## HfPdZn₄ [P6/mmm]
r²SCAN results
calculated E_gap with SO coupling: 0.00 eV

## Zr₁₃Ru₂ [P-1]
r²SCAN results
volume: 22.1 Å³ per atom

## Mn₃FeNi₂ [P4/mmm]
LDA results
magnetization M: 1.87 μB/atom

## RhIn6Sb2 [P-62m]
r2SCAN+rVV10 results
DOS at EF: 0.35 per eV per atom

## Sc₂OsTl [P4/mmm]
r²SCAN results
interband ε2 averaged over 800–2500 nm: 19

## Sr₂PdPt₄Ge₃ [P-4m2]
r²SCAN results
second-order elastic constant C11: 146 GPa
second-order elastic constant C12: 73.6 GPa
second-order elastic constant C13: 118 GPa
second-order elastic constant C33: 157 GPa
second-order elastic constant C44: 23.2 GPa
second-order elastic constant C66: 5.8 GPa

## MoSeI [F-43m]
r²SCAN results
hull distance: 19 meV per atom
atomisation energy per atom: 3.73 eV per atom
mass density: 6.70 g/cm³
ΔHf (incl. SOC): -0.582 eV per atom

## Cr(110)/Sr-terminated SrZrO₃(101) (orthorhombic perovskite structure) interface
r2SCAN+rVV10 with HSE06 band edges results
electron barrier height: 1.23 eV

## BaLa₂O₄ [C2/c]
r²SCAN results
2p orbital population per O atom (occupied states): 4.9
mean energy of the filled oxygen 2p states measured from the valence band edge: -1.12 eV

## V₃Mn₂Rh [P4/mmm]
r²SCAN results
NN V–Mn separation: 2.58 Å
NN V–Rh separation: 2.64 Å

## LiMgVO₄ [Cmcm]
r²SCAN results
maximum phonon frequency: 985 1/cm
highest LO phonon frequency at Γ: 985 1/cm
centroid of the phonon DOS: 415 1/cm
Debye temperature ΘD based on the mean phonon frequency ⟨ω⟩: 796 K
maximum phonon gap width Δω_max: 173 1/cm
vibrational energy at 0 K: 77.2 meV per atom

## BiAlF6 [R-3]
GGA-PBEsol results
volume: 14.6 Å³ per atom

## AuGaO₂ [R-3m]
r²SCAN results
shear modulus G: 60.1 GPa
Young's modulus of elasticity: 162 GPa
Poisson coefficient: 0.35
mass density: 10.3 g/cm³
bulk modulus of elasticity: 173 GPa
universal elastic anisotropy index: 2.6

## VAsTe₄ [C2/m]
r2SCAN+rVV10 results
logarithmic derivative of the magnetic moment with respect to volume: 0.33
bulk modulus of elasticity: 26.4 GPa

## ordered Mg₀.₂₅Hg₀.₂₅Zn₀.₅Se [P-4m2], -1.5% biaxial strain in the (001) plane
WC results
volume: 24.6 Å³ per atom

## ordered Sr₀.₅Ca₀.₅TiO₃ [R3]
r2SCAN, harmonic results
r2SCAN wavenumber of the lowest Γ-point optical phonon (negative when imaginary): 71 1/cm
highest q = 0 phonon frequency from the analytic part of the r2SCAN dynamical matrix: 832 1/cm
minimum r2SCAN phonon frequency at cell-doubling zone-boundary points (negative if imaginary): 80 1/cm
frequency of the most unstable phonon mode from r2SCAN (negative, or 0 if all modes are stable): 0 1/cm
upper limit of the r2SCAN phonon spectrum: 833 1/cm
first moment of the normalized r2SCAN phonon density of states: 338 1/cm